{"formula": "Cs(Cl2)(NO3)2", "sg": "P-1, #2", "xc": "DFT-r2SCAN", "cesium electric field gradient (Vzz) [×10²¹ V/m²]": 5.24, "(Vxx − Vyy)/Vzz at the Cs site": 0.89, "Cs quadrupolar coupling constant CQ (absolute value) [MHz]": 0.435, "highest Cs NQR frequency [MHz]": 0.085, "nitrogen electric field gradient (Vzz) [×10²¹ V/m²]": -0.30, "(Vxx − Vyy)/Vzz at the N site": 0.83}
{"formula": "Sc4Pt2AuAg", "sg": "R-3m, #166", "xc": "DFT-PBEsol", "frequency of the lowest Γ-point optical mode (negative values denote imaginary frequencies) [cm-1]": 40.16}
{"formula": "Hf2Pb", "sg": "Cmcm, #63", "xc": "DFT-HSE06", "V/N [Å³ per atom]": 22.5}
{"formula": "K3Fe2Se4", "sg": "Pnma, #62", "xc": "r2SCAN+rVV10", "√⟨u²⟩ per Cartesian component for K at 298 K [Å]": 0.152, "√⟨u²⟩ per Cartesian component for Fe at 298 K [Å]": 0.116, "√⟨u²⟩ per Cartesian component for Se at 298 K [Å]": 0.127}
{"formula": "CrNiAs2", "sg": "Pnnm, #58", "xc": "DFT-r2SCAN", "Cr 3d PDOS at EF (states/eV/Cr atom)": 0.47, "Ni 3d PDOS at EF (states/eV/Ni atom)": 0.63, "As 4s PDOS at EF (states/eV/As atom)": 0.032, "As 4p PDOS at EF (states/eV/As atom)": 0.32}
{"formula": "monoclinic GaAlO3", "case": "mobile holes (h⁺)", "xc": "r2SCAN+SOC", "S (900 K, doping 1e+18 cm⁻³) [uV/K]": 834, "S (900 K, doping 1e+19 cm⁻³) [uV/K]": 636, "S (900 K, doping 1e+20 cm⁻³) [uV/K]": 438, "S (900 K, doping 1e+21 cm⁻³) [uV/K]": 240}
{"formula": "CuAu-ordered GaAlAs2", "sg": "P-4m2", "xc": "DFT-HSE06", "theoretical smallest direct band-gap energy Eg,dir [eV]": 1.91, "theoretical SOC-corrected band gap [eV]": 1.73}
{"formula": "RbIn2TiI6", "sg": "P1", "xc": "r2SCAN+U+rVV10", "E_hull [meV/atom]": 87, "density [g/cm3]": 4.42, "ΔEf with SOC [eV per atom]": -0.838}
{"formula": "Ir2ZnIn2", "sg": "C2/c, #15", "xc": "DFT-r2SCAN", "Ir 5d PDOS at EF (states/eV/Ir atom)": 0.55, "Zn 3d PDOS at EF (states/eV/Zn atom)": 0.018, "In 5s PDOS at EF (states/eV/In atom)": 0.051, "In 5p PDOS at EF (states/eV/In atom)": 0.24}
{"formula": "Li4BaSe3", "sg": "R-3m, #166", "xc": "DFT-HSE06", "theoretical bandgap [eV]": 3.22}
{"formula": "Sr4FeOsO8", "sg": "Cmmm, #65", "xc": "r2SCAN+U", "separation of the two highest valence bands in the VBM spin channel [eV]": 0.14}
{"formula": "InSb2S4Cl", "sg": "C2/m, #12", "case": "In antisite on the Sb site, crystallographic site 4i, (x, y, z) = (0.45, 0, 0.22)", "xc": "r2SCAN+rVV10 with HSE06 band edges", "remark": "further charges may be stable", "E_ZPL (hole capture, initial charge -2) [eV]": 1.60, "Franck–Condon relaxation energy on hole trapping by the -2 charge state [eV]": 0.62, "⟨ħω⟩ (h⁺ capture, initial q = -2) [meV]": 20, "lower-bound estimate of the Huang–Rhys parameter S for hole trapping in charge state -2": 30.3, "classical barrier for nonradiative hole capture in charge state -2 [eV]": 0.38, "Eem (radiative h⁺ capture, initial charge -2) [eV]": 0.98}
{"formula": "BSe", "sg": "Fmm2, #42", "xc": "LAK", "remark": "doubtful: it includes the strain energy of another functional's geometry", "E − E(R3m) [meV/atom]": 0.66}
{"formula": "Tl2Cr3S6", "sg": "C2/m", "xc": "DFT-r2SCAN", "thallium electric field gradient (Vzz) [×10²¹ V/m²]": -12.5, "(Vxx − Vyy)/Vzz at the Tl site": 0.15}
{"formula": "RbTmS2(0001) on YF3(101)", "xc": "r2SCAN+rVV10 with HSE06 band edges", "remark": "4f levels left out", "VBO (RbTmS2 − YF3) [eV]": 8.40, "CBO (RbTmS2 − YF3) [eV]": 1.27}
{"formula": "Y3Ir7Si4", "sg": "C2/m, #12", "xc": "DFT-r2SCAN", "E_f [eV per atom]": -1.03}